- GaIn3N4 [Cm]: r²SCAN mass-specific heat capacity at 300 K 0.327 kJ/(kg K)
- Cu2SnTe3 [Cm]: HSE (remark: doubtful) computed band-gap energy 0.29 eV
- BSCl [P-3m1]: optB86b-vdW sliding energy barrier 0.81 meV/Å², sliding barrier ΔE_slide (larger value if there are two inequivalent gaps) 1.40 meV/Å²
- Rh2O3(II)-type Ga2O3, biaxial ε_∥ = -1%, (100) plane: GGA-PBEsol lowest ω_opt(Γ) (< 0 if imaginary) 136.4 1/cm, average electronic part of the relative permittivity 4.651, long-wavelength refractive index n_∞ averaged over polarisation directions 2.157 [experiment: unstrained Ga2O3 (C2/m): electronic permittivity 3.61, refractive index 1.88 (single crystal, at 980 nm, higher of two values)]
- MgLa2S4 [Pnma]: r2SCAN with spin–orbit coupling hole-band spin splitting 0.00 meV, valence-band spin-splitting constant 0.00 eV Å, conduction-electron spin splitting 0.00 meV, coefficient α of the linear-in-k spin splitting in the conduction band 0.00 eV Å
- Pm-3m LaSn3(100) on Fm-3m LaMg3(100): r2SCAN+rVV10 interfacial work of separation 1.98 J m-2, minimum distance across the interface d_min 2.86 Å, contact potential 1.34 eV
- ZnCu2GeTe4 [I-42m], uniaxially strained by +1.5% along [100], zero transverse strain: HSE computed lowest direct bandgap 0.524 eV, elastic strain energy 1.312 meV/atom, uniaxial stress σ (positive in tension) 1.197 GPa
- Zr5Si4 [P6_3/mcm]: r²SCAN (remark: metallic, and in good metals electrons carry most of the heat) B/G 1.46, v_l 6.73 km s⁻¹, transverse sound velocity 4.03 km s⁻¹, average elastic wave velocity v_m 4.45 km s⁻¹, T_Debye 502 K, minimum lattice contribution to the thermal conductivity 1.2 W/mK
- amorphous Si64N21H8O7 at 2.140 g/cm³: r2SCAN+rVV10 (remark: a learned potential made the glass) electronic dielectric constant 9.40, ε(0) 12.7
- NbSnBaN3 [P4/nmm]: r²SCAN total magnetic moment per atom 0.00 μ_B/atom
- MnCuS2 [Pmma]: r²SCAN magnitude of e²qQ/h at the Mn site 20.6 MHz, highest pure quadrupole resonance frequency of manganese 6.10 MHz
- Rb2PdN2O4Cl2 [Cmce]: r²SCAN energy separation ΔE to the next valence band 0.57 eV
- Ba2GaSnP [P21/m]: r2SCAN+rVV10 (remark: may be too low, without LO-TO splitting) maximum phonon frequency 369 1/cm
- InY5 [P4/mmm]: SevenNet-0 (machine-learned potential) K_0 44 GPa
- Au2CaGeS2Se2 [C2], biaxial ε_∥ = +1.2%, (100) plane: r2SCAN+D3(BJ) electron effective mass m* 0.32 m₀
- Y3Sc4Rh4 [Immm]: r²SCAN bare conduction-electron plasma energy E_p 2.43 eV, lowest of the three principal unscreened plasma energies 2.05 eV, lowest plasmon energy 10.76 eV, solar-weighted absorptance of an optically thick sample 46 %, daylight transmission at 10 nm thickness 31 %, hyperbolic window width 0.00 eV
- Cu2SiSe3 [Cmc2_1]: r2SCAN with spin–orbit coupling (remark: The undoped crystal's own electrons and holes change the coefficient by 10 μV/K or more up to 10¹⁸ per cm³ at 900 K, and the second set's often at heavier doping and lower temperature too. Those values hang on the gap, and on giving electrons and holes the same relaxation time. r2SCAN usually makes a gap too narrow. HSE06 gives these bands a gap of 1.68 eV) electrical conductivity per relaxation time σ/τ of the undoped material at 600 K 0.00081 ×10¹⁸ per Ω m s, electrical conductivity per relaxation time σ/τ of the undoped material at 900 K 0.031 ×10¹⁸ per Ω m s
- BiAsS3 [P21/c]: a photodiode's simulation (drift-diffusion, with HSE06's gap and carriers and r2SCAN's spectrum) (remark: for evenly absorbed light, since the calculation absorbs none) photodiode 3 dB bandwidth 1.65 GHz, saturation current density J_sat 847.1 A/cm²
- SnSrS3 [Pnma], T = 600 K: r²SCAN κ_ph 1.2 W/mK, lattice thermal conductivity κ_pure of isotopically pure material 1.2 W/mK, κ_L at 100 nm grain size 1.1 W/mK, lattice heat diffusivity 0.70 mm²/s, C_V/V 1.77 MJ/(m³ K), specific-heat-weighted anharmonic phonon linewidth in percent of frequency 5.3
- Ce2LaNa3S6 [C2/m]: r2SCAN+rVV10 electron effective mass perpendicular to the ab plane 1.1 m₀, electron effective mass along [100] 1.7 m₀, electron mass parallel to the b-axis 1.7 m₀
- V2Mg4O9 [P-3c1]: Boltzmann equation in the hybrid HSE06 relative weight of the Wigner coherence term in κ_lat at 300 K (BTE with the HSE06 hybrid functional) 18.63 %, κ_L anisotropy (max/min) at 300 K from the HSE06 phonon BTE 1.14, lowest directional lattice thermal conductivity at 300 K from the Boltzmann transport equation with HSE06 4.70 W/mK, avg. phonon linewidth/frequency (300 K, BTE, HSE06) 2.95 %, average lattice thermal conductivity at 300 K from the Boltzmann transport equation (HSE06) 4.92 W/mK, isotropically averaged κ_ph for 20 nm grains at 300 K at the HSE06 level 2.8 W/mK
- AlCuCa [Pnma]: r²SCAN orbital-resolved DOS at E_F for Ca 3d (eV⁻¹ per Ca atom) 0.25, orbital-resolved DOS at E_F for Cu 3d (eV⁻¹ per Cu atom) 0.054, orbital-resolved DOS at E_F for Al 3p (eV⁻¹ per Al atom) 0.41
- InAgS2 [Pmn2_1]: r²SCAN (remark: without LO-TO splitting) maximum zone-center phonon frequency (no LO-TO splitting) 360 1/cm
- Ba2Al2P2O [I4/mmm]: BLYP formation energy -1.21 eV/atom
- NbTa2Te6 [C2/m]: r2SCAN+rVV10 reflectance at 450 nm 36 %, reflectance at 550 nm 38 %, reflectance at 633 nm 39 %, reflectance at 650 nm 39 %
- Ba3In2MoO9 [Immm], at 300 K: r²SCAN cubic force at classical thermal amplitudes (% of harmonic) 16, percentage contribution of four-phonon processes to the scattering of heat-carrying phonons 19, coherences' conductivity κ_C as a percentage of total lattice thermal conductivity 31
- Y3Si [Pnma], (021) face: r²SCAN WF 3.13 eV
- Zr2Ni12Si7 [P-3]: GGA-PBEsol formation energy -0.72 eV/atom
- K2NaNpF6 [P21/c]: r2SCAN+U average Bader charge of K 0.89 e, average Bader charge of Na 0.91 e, average Bader charge of Np 2.29 e, average Bader charge of F -0.83 e
- Sr8P5F [I-4]: r2SCAN+rVV10 shifted to the HSE06 gap computed offset of the absorption onset above the band gap 0.28 eV, photon energy at which the direct absorption coefficient reaches 10 μm⁻¹ 2.64 eV, direct-transition absorption coefficient α(589 nm) 2.4 per μm, ideal solar cell efficiency η (thickness L = 0.5 μm, direct absorption) 22.2 %
- Zn2BC2 [I4/mmm]: GGA-PBEsol K_0 140 GPa
- Gd2OSe2 [Pnma], T = 600 K: r²SCAN median group velocity v_g of the heat carriers in the most thermally resistive direction 1.4 km s⁻¹, median relaxation time τ of the heat carriers in the most thermally resistive direction 12 ps